Calculated properties

According to HISS+SOC, Ni<sub>3</sub>Ti (Fmmm, No. 69) has a near-Fermi-level density of states (DOS, window half-width ≈ 0.4 eV) of 0.380 states/eV per atom. According to HSE, AgBPt<sub>2</sub> (Cmmm, No. 65) has a near-Fermi-level density of states (DOS, window half-width ≈ 0.4 eV) of 0.257 states/eV per atom. At the r²SCAN level, a Pd-for-Pt substitution in half-Heusler BiPtYb (sublattice concentration 1/16) shows a near-Fermi-level density of states (DOS, window half-width ≈ 0.4 eV) of 5.650 states/eV per atom. At the GGA-PBEsol level, a neutral vacancy on the Pt sublattice in Pt<sub>2</sub>SrZr<sub>2</sub> (I4/mmm, No. 139) (25-atom supercell) shows a near-Fermi-level density of states (DOS, window half-width ≈ 0.4 eV) of 0.723 states/eV per atom. At the r²SCAN level, GaSiTa<sub>4</sub>V<sub>6</sub> (P-3m1, No. 164) shows a near-Fermi-level density of states (DOS, window half-width ≈ 0.4 eV) of 1.011 states/eV per atom. According to r2SCAN+D4, CuS (P42/mmc) has a near-Fermi-level density of states (DOS, window half-width ≈ 0.4 eV) of 0.396 states/eV per atom. According to GGA-PBEsol, Co<sub>4</sub>Fe<sub>3</sub>Si (P4/mmm, No. 123) has a near-Fermi-level density of states (DOS, window half-width ≈ 0.4 eV) of 0.861 states/eV per atom, a spin polarisation in the vicinity of the Fermi level of -51.55 % and a largest local magnetic moment (spin contribution) of 2.709 Bohr magnetons. According to HSE, ordered Pd<sub>5</sub>Zn<sub>0.5</sub>Cd<sub>0.5</sub> (C2/m, No. 12) has a near-Fermi-level density of states (DOS, window half-width ≈ 0.4 eV) of 0.801 states/eV per atom.